Cr2F7Rb [P2/m, no. 10] by r2SCAN+U → cell volume per atom 15 Å³/atom
As2In3N [Cmc2_1, no. 36] by LDA (remark: doubtful: it includes the strain energy of another functional's geometry) → enthalpy of mixing ΔH_mix from the P63mc end members InN and InAs 58.30 meV atom⁻¹
ZnMo2O4 [P-1] by r2SCAN+U → mean Bader basin volume V_Bader of Zn 16.5 Å³, mean Bader basin volume V_Bader of Mo 11.8 Å³, mean Bader basin volume V_Bader of O 12.3 Å³
(100) PtSi2Zr2 surface [P4/mbm, no. 127], 6.3 Å thick film by LDA (remark: doubtful: the gap is so narrow that the bands may be crossed or inverted) → calculated electronic band gap 0.1 eV
ClH2O2Pu [P2_1/m, no. 11] by r2SCAN+U → calculated direct band gap 1.73 eV, calculated energy gap including spin-orbit interaction 1.45 eV
Co2Fe [Cmcm, no. 63] by r²SCAN → G 109 GPa, elastic modulus 278 GPa, Poisson ratio 0.27, crystallographic density Dx 8.56 g cm⁻³, bulk modulus 200 GPa, Ranganathan–Ostoja-Starzewski anisotropy index 0.85
GeLaMg [P4/nmm, no. 129] by r²SCAN → mean Bader basin volume V_Bader of La 27.5 Å³, mean Bader basin volume V_Bader of Mg 7.2 Å³, mean Bader basin volume V_Bader of Ge 39.9 Å³
NbSe4Zr [P2/m, no. 10] by r2SCAN+rVV10 → density of states at the Fermi level 0.41 per eV per atom
Al2BaIrMg [P4/mmm, no. 123] by r²SCAN → Ba 5d partial density of states at the Fermi level per eV per Ba atom 0.85, Ir 5d partial density of states at the Fermi level per eV per Ir atom 0.29, Al 3p partial density of states at the Fermi level per eV per Al atom 0.18
AgHfSi2 [P4/nmm, no. 129], constrained to the HfCuSi2 lattice by SevenNet-l3i5 (machine-learned potential) → stiffness matrix element C44 59.20 GPa, Poisson's ratio νH in the Hill approximation 0.370, polycrystalline longitudinal sound velocity 5.585 km s⁻¹, transverse acoustic velocity vT in polycrystalline form 2.536 km s⁻¹, elastic Debye temperature θD 343.1 K
PtSmSn [P-62m, no. 189] by r²SCAN → G 56.2 GPa, elastic modulus 145 GPa, Poisson ratio 0.29, crystallographic density Dx 11.5 g cm⁻³, bulk modulus 115 GPa, Ranganathan–Ostoja-Starzewski anisotropy index 0.13
PPt3Se4Y8 [R-3m, no. 166], neutral Y vacancy defect (VY) (next to 1 P, 2 Pt and 3 Se), 32-atom supercell by r²SCAN → electronic density of states near the Fermi level (within about 0.4 eV) 0.553 states/eV per atom
PdRu3Sc4 [I4/mmm, no. 139] by PET-MAD-S 1.6 (machine-learned potential) → G_Hill 60.60 GPa, isotropic Young's modulus in the Voigt–Reuss–Hill (VRH) scheme 156.2 GPa, maximum phonon frequency at Γ (simulation cell) 308.8 cm⁻¹, E − E(P4/mmm ordering) -1.976 meV atom⁻¹, Poisson's ratio νH in the Hill approximation 0.289, polycrystalline longitudinal sound velocity 5.260 km s⁻¹
amorphous AlZrNbOx (Al:Zr:Nb = 67:27:6) by r2SCAN+rVV10 (remark: a learned potential made the glass) → amorphous limit of thermal conductivity (Cahill–Pohl) at 300 K 1.3 W/m-K, glass-limit thermal conductivity from Cahill's formula for T ≫ ΘD 1.6 W/m-K, compressional wave velocity 7.11 km s⁻¹, shear sound velocity 3.73 km s⁻¹
Al6O12SSr4 [I-43m, no. 217], holes by r2SCAN with spin–orbit coupling (remark: The holes are so heavy that they may hop rather than move in bands, which the calculation assumes) → maximum power factor per unit relaxation time (PF/τ) at 300 K 0.75 ×10¹⁰ W/(m K² s), maximum power factor per unit relaxation time (PF/τ) at 600 K 0.44 ×10¹⁰ W/(m K² s), maximum power factor per unit relaxation time (PF/τ) at 900 K 0.31 ×10¹⁰ W/(m K² s)
AgCuGa2O4 [P-6m2] by r2SCAN with spin–orbit coupling (remark: The undoped crystal's own electrons and holes change the coefficient by 10 μV/K or more up to 10¹⁹ per cm³ at 600 K and up to 10²⁰ at 900 K, and the second set's often at heavier doping and lower temperature too. Those values, of which some even have their sign reversed, hang on the gap, and on giving electrons and holes the same relaxation time. r2SCAN usually makes a gap too narrow. HSE06 gives these bands a gap of 1.64 eV) → Seebeck tensor component Saa at 600 K without doping -186 μV K⁻¹, Seebeck tensor component Saa at 900 K without doping -99 μV K⁻¹, Seebeck coefficient along c at zero doping and T = 600 K -526 μV K⁻¹, Seebeck coefficient along c at zero doping and T = 900 K -368 μV K⁻¹
AsBa2Ca2OSb [I4mm, no. 107] by r2SCAN+rVV10 shifted to the HSE06 gap → RI at 589 nm (polarization ⊥ c) 3.01, refractive index n in the crystallographic c direction at λ = 589 nm 3.06
C13H22O4 [P-1, no. 2] by r2SCAN+rVV10 → energy above hull (E_hull) 135 meV atom⁻¹, energy of cohesion 4.49 eV/atom, crystallographic density Dx 1.30 g cm⁻³
Cr3Sn [Pm-3n, no. 223] by BEEF-vdW → electronic density of states near the Fermi level (within about 0.2 eV) 0.983 states/eV per atom, G_Hill 90.95 GPa, isotropic Young's modulus in the Voigt–Reuss–Hill (VRH) scheme 236.3 GPa, stiffness matrix element C11 342.1 GPa, stiffness matrix element C12 122.7 GPa, stiffness matrix element C44 80.24 GPa
I4/mmm In(001) on P-4m2 HgCdTe2(001) [zincblende (100)] by r2SCAN+rVV10 → d_min (film–substrate) 2.91 angstrom, interface dipole -0.547 eV
B1 barium telluride by r2SCAN and r2SCAN+rVV10 → frequency of the highest polar LO mode 141 cm⁻¹
ScF3 [Pm-3m], interstitial F by r2SCAN with HSE06 band edges → emission linewidth at 300 K for electron capture by the 0 charge state 1.11 eV
zirconium selenite (Zr(SeO3)2) [P2_1/c, no. 14] by r²SCAN → effective mass of holes at an angle of 3° to [10−1] 1.2 m_0, mh* along b 3.7 m_0, effective mass of holes at an angle of 17° to [101] 15 m_0
A15 IrMo3 by r²SCAN → plasma energy ħω_p 4.42 eV, rms electron group velocity at EF 3.24 ×10⁵ m/s, bulk resistivity × electron mean free path 9.10 ×10⁻¹⁶ Ω m²